Computed values

Calculations on Ta2SeS2 (space group P21/m) with r2SCAN meta-GGA yield a Drude plasma frequency of 2.05 eV, a root mean square (RMS) electron velocity on the Fermi surface of 2.69 ×10⁵ m/s, a bulk resistivity × electron mean free path of 38.1 ×10⁻¹⁶ Ω m², a min. plasma freq. of 0.73 eV, a Drude plasma energy (maximum over directions) of 2.92 eV and a product of bulk resistivity and mean free path (ρ0λ) along the optimal axis of 21.6 ×10⁻¹⁶ Ω m².
With r2SCAN meta-GGA, we obtain for Y4Si7 (space group Pmm2) a Drude plasma frequency of 3.22 eV, a root mean square (RMS) electron velocity on the Fermi surface of 4.55 ×10⁵ m/s, a bulk resistivity × electron mean free path of 23.0 ×10⁻¹⁶ Ω m², a min. plasma freq. of 2.37 eV, a Drude plasma energy (maximum over directions) of 3.67 eV and a product of bulk resistivity and mean free path (ρ0λ) along the optimal axis of 17.9 ×10⁻¹⁶ Ω m².
With r²SCAN+rVV10, we obtain for Bi4Rh2Ca3 (space group C2/m) a Drude plasma frequency of 2.59 eV, a root mean square (RMS) electron velocity on the Fermi surface of 3.98 ×10⁵ m/s, a bulk resistivity × electron mean free path of 31.1 ×10⁻¹⁶ Ω m², a min. plasma freq. of 1.65 eV, a Drude plasma energy (maximum over directions) of 3.43 eV and a product of bulk resistivity and mean free path (ρ0λ) along the optimal axis of 18.1 ×10⁻¹⁶ Ω m².
Calculations on Ni2ScLaGe2 (space group P-3m1) with r2SCAN meta-GGA yield a Drude plasma frequency of 3.82 eV, a root mean square (RMS) electron velocity on the Fermi surface of 5.03 ×10⁵ m/s, a bulk resistivity × electron mean free path of 17.4 ×10⁻¹⁶ Ω m², a min. plasma freq. of 3.52 eV, a Drude plasma energy (maximum over directions) of 3.96 eV and a product of bulk resistivity and mean free path (ρ0λ) along the optimal axis of 16.8 ×10⁻¹⁶ Ω m².
Calculations on NbNiRuRh (space group Pmmm) with r2SCAN meta-GGA yield a Drude plasma frequency of 5.24 eV, a root mean square (RMS) electron velocity on the Fermi surface of 4.35 ×10⁵ m/s, a bulk resistivity × electron mean free path of 8.83 ×10⁻¹⁶ Ω m², a min. plasma freq. of 4.49 eV, a Drude plasma energy (maximum over directions) of 6.02 eV and a product of bulk resistivity and mean free path (ρ0λ) along the optimal axis of 6.43 ×10⁻¹⁶ Ω m².
With r2SCAN meta-GGA, we obtain for InAcIO6 (space group P312) a Drude plasma frequency of 0.47 eV, a root mean square (RMS) electron velocity on the Fermi surface of 1.40 ×10⁵ m/s, a bulk resistivity × electron mean free path of 424 ×10⁻¹⁶ Ω m², a min. plasma freq. of 0.45 eV, a Drude plasma energy (maximum over directions) of 0.51 eV and a product of bulk resistivity and mean free path (ρ0λ) along the optimal axis of 336 ×10⁻¹⁶ Ω m².
Calculations on Al3RhScY2Ge2 (space group Amm2) with r2SCAN meta-GGA yield a Drude plasma frequency of 2.68 eV, a root mean square (RMS) electron velocity on the Fermi surface of 4.32 ×10⁵ m/s, a bulk resistivity × electron mean free path of 30.8 ×10⁻¹⁶ Ω m², a min. plasma freq. of 2.52 eV, a Drude plasma energy (maximum over directions) of 2.96 eV and a product of bulk resistivity and mean free path (ρ0λ) along the optimal axis of 23.7 ×10⁻¹⁶ Ω m².
Calculations on Ga2InMgBa (space group I-4m2) with r2SCAN meta-GGA yield a Drude plasma frequency of 4.10 eV, a root mean square (RMS) electron velocity on the Fermi surface of 7.03 ×10⁵ m/s, a bulk resistivity × electron mean free path of 21.6 ×10⁻¹⁶ Ω m², a min. plasma freq. of 3.40 eV, a Drude plasma energy (maximum over directions) of 4.42 eV and a product of bulk resistivity and mean free path (ρ0λ) along the optimal axis of 19.4 ×10⁻¹⁶ Ω m².
With r2SCAN meta-GGA, we obtain for Ir2Rh3Cr (space group P21/m) a Drude plasma frequency of 5.43 eV, a root mean square (RMS) electron velocity on the Fermi surface of 4.15 ×10⁵ m/s, a bulk resistivity × electron mean free path of 7.65 ×10⁻¹⁶ Ω m², a min. plasma freq. of 4.52 eV, a Drude plasma energy (maximum over directions) of 6.08 eV and a product of bulk resistivity and mean free path (ρ0λ) along the optimal axis of 6.35 ×10⁻¹⁶ Ω m².
Calculations on B2 IrLu with r2SCAN meta-GGA yield a Drude plasma frequency of 3.91 eV, a root mean square (RMS) electron velocity on the Fermi surface of 5.59 ×10⁵ m/s and a bulk resistivity × electron mean free path of 20.0 ×10⁻¹⁶ Ω m².
Calculations on Li2Mg2PdAuGa2 (space group P-4m2) with r2SCAN meta-GGA yield a Drude plasma frequency of 7.08 eV, a root mean square (RMS) electron velocity on the Fermi surface of 10.6 ×10⁵ m/s, a bulk resistivity × electron mean free path of 10.7 ×10⁻¹⁶ Ω m², a min. plasma freq. of 6.73 eV, a Drude plasma energy (maximum over directions) of 7.25 eV and a product of bulk resistivity and mean free path (ρ0λ) along the optimal axis of 10.1 ×10⁻¹⁶ Ω m².
Calculations on Ti2GeN (space group P63/mmc) with r2SCAN meta-GGA yield a Drude plasma frequency of 5.19 eV, a root mean square (RMS) electron velocity on the Fermi surface of 5.16 ×10⁵ m/s, a bulk resistivity × electron mean free path of 10.4 ×10⁻¹⁶ Ω m², a min. plasma freq. of 3.42 eV, a Drude plasma energy (maximum over directions) of 5.87 eV and a product of bulk resistivity and mean free path (ρ0λ) along the optimal axis of 8.40 ×10⁻¹⁶ Ω m².